r²SCAN run on SrCa3Pb6Ga2 [R3m] (remark: without LO-TO splitting) finished: ω_max(Γ) = 152 cm^-1
r²SCAN run on Sr2Zn3GaGe4 [P-4m2] finished: modulus of elasticity in shear = 29.1 GPa, Young's modulus = 75.6 GPa, ν = 0.30, volumetric mass density = 5.89 g/cc, B = 63.1 GPa, universal elastic anisotropy index = 2.8
r²SCAN run on InGa3As2P2 [Amm2] finished: ΔHf = -0.43 eV atom⁻¹
r2SCAN+U run on CaFeV(P2O7)2 [P1] finished: elastic tensor component C45 = 6.9 GPa, elastic tensor component C46 = 4.2 GPa, elastic tensor component C56 = -3.0 GPa
HSE06 with spin–orbit coupling run on CuHg2AlTe4 [Pmn21], p-type carriers finished: peak thermoelectric power factor per relaxation time at 600 K = 13 ×10¹⁰ W/(m K² s), peak thermoelectric power factor per relaxation time at 900 K = 23 ×10¹⁰ W/(m K² s)
r²SCAN run on HgZnS2 [Pmn21] finished: elastic tensor component C11 = 94.7 GPa, elastic tensor component C12 = 57.1 GPa, elastic tensor component C13 = 42.2 GPa, elastic tensor component C22 = 107 GPa, elastic tensor component C23 = 44.7 GPa, elastic tensor component C33 = 113 GPa
r²SCAN run on Mg3Pt4B3 [I-43d] finished: B quadrupolar coupling constant CQ (absolute value) = 0.838 MHz, highest NQR transition frequency for B = 0.419 MHz
r2SCAN with spin–orbit coupling run on AgCuAl2Te4 [I-42m], conduction electrons (remark: The undoped crystal's own electrons and holes change the coefficient by 10 μV/K or more up to 10¹⁸ per cm³ at 900 K, and the second set's often at heavier doping and lower temperature too. Those values hang on the gap, and on giving electrons and holes the same relaxation time. r2SCAN usually makes a gap too narrow. HSE06 gives these bands a gap of 1.30 eV) finished: maximum S²σ/τ at 300 K for abs(S) ≥ 100 μV/K = 5.2 ×10¹⁰ W/(m K² s), maximum S²σ/τ at 600 K for abs(S) ≥ 100 μV/K = 19 ×10¹⁰ W/(m K² s), maximum S²σ/τ at 900 K for abs(S) ≥ 100 μV/K = 55 ×10¹⁰ W/(m K² s)